Formula	Symmetry	Method	Result
CaLa2GaO	No. 123	r2SCAN	zz component of the O electric-field-gradient tensor in its principal axis system 1.17 ×10²¹ V/m²; EFG asymmetry (O) 0.00; magnitude of C_Q(O) 0.724 MHz; highest ν_NQR(O) 0.217 MHz
C7H14O6P2	No. 15	r2SCAN+rVV10	zz component of the P electric-field-gradient tensor in its principal axis system 6.79 ×10²¹ V/m²; EFG asymmetry (P) 0.94
Sc2Zn16Ge	R3m	r2SCAN	zz component of the Ge electric-field-gradient tensor in its principal axis system -13.6 ×10²¹ V/m²; EFG asymmetry (Ge) 0.00; magnitude of C_Q(Ge) 64.3 MHz; highest ν_NQR(Ge) 10.7 MHz
Er2MgGe2	No. 127	r2SCAN	zz component of the Mg electric-field-gradient tensor in its principal axis system -0.35 ×10²¹ V/m²; EFG asymmetry (Mg) 0.00; magnitude of C_Q(Mg) 1.71 MHz; highest ν_NQR(Mg) 0.512 MHz; zz component of the Ge electric-field-gradient tensor in its principal axis system 9.79 ×10²¹ V/m²; EFG asymmetry (Ge) 0.78
C10H13NO5Rh	No. 2	r2SCAN+rVV10	zz component of the N electric-field-gradient tensor in its principal axis system -6.93 ×10²¹ V/m²; EFG asymmetry (N) 0.21; magnitude of C_Q(N) 3.43 MHz; highest ν_NQR(N) 2.75 MHz; zz component of the Rh electric-field-gradient tensor in its principal axis system -15.3 ×10²¹ V/m²; EFG asymmetry (Rh) 0.24
Cs4K3BaCl8	No. 166	r2SCAN+rVV10	zz component of the K electric-field-gradient tensor in its principal axis system 0.80 ×10²¹ V/m²; EFG asymmetry (K) 0.46; magnitude of C_Q(K) 1.16 MHz; highest ν_NQR(K) 0.603 MHz; zz component of the Ba electric-field-gradient tensor in its principal axis system 3.85 ×10²¹ V/m²; EFG asymmetry (Ba) 0.00
Rb2BiPuSe4	No. 10	r2SCAN+rVV10	zz component of the Bi electric-field-gradient tensor in its principal axis system -5.66 ×10²¹ V/m²; EFG asymmetry (Bi) 0.89; magnitude of C_Q(Bi) 57.8 MHz; highest ν_NQR(Bi) 8.98 MHz
Sc5Mg2Rh2Pd	No. 127	r2SCAN	zz component of the Pd electric-field-gradient tensor in its principal axis system -2.01 ×10²¹ V/m²; EFG asymmetry (Pd) 0.00; magnitude of C_Q(Pd) 32.1 MHz; highest ν_NQR(Pd) 9.64 MHz
Y2Ir5InGa2	P4/mbm	r2SCAN	zz component of the Y electric-field-gradient tensor in its principal axis system -3.63 ×10²¹ V/m²; EFG asymmetry (Y) 0.05; zz component of the In electric-field-gradient tensor in its principal axis system 1.07 ×10²¹ V/m²; EFG asymmetry (In) 0.00; magnitude of C_Q(In) 20.0 MHz; highest ν_NQR(In) 3.33 MHz
CrNi2Zn	No. 123	r2SCAN	zz component of the Cr electric-field-gradient tensor in its principal axis system -0.77 ×10²¹ V/m²; EFG asymmetry (Cr) 0.00; magnitude of C_Q(Cr) 2.81 MHz; highest ν_NQR(Cr) 1.40 MHz; zz component of the Ni electric-field-gradient tensor in its principal axis system 0.93 ×10²¹ V/m²; EFG asymmetry (Ni) 0.00
Y3PdCu3	No. 44	r2SCAN	zz component of the Pd electric-field-gradient tensor in its principal axis system 8.38 ×10²¹ V/m²; EFG asymmetry (Pd) 0.61; magnitude of C_Q(Pd) 134 MHz; highest ν_NQR(Pd) 37.7 MHz
Gd3Ag3Ge2Si	No. 189	r2SCAN	zz component of the Gd electric-field-gradient tensor in its principal axis system 7.11 ×10²¹ V/m²; EFG asymmetry (Gd) 0.47; magnitude of C_Q(Gd) 218 MHz; highest ν_NQR(Gd) 113 MHz; zz component of the Ag electric-field-gradient tensor in its principal axis system -0.47 ×10²¹ V/m²; EFG asymmetry (Ag) 0.53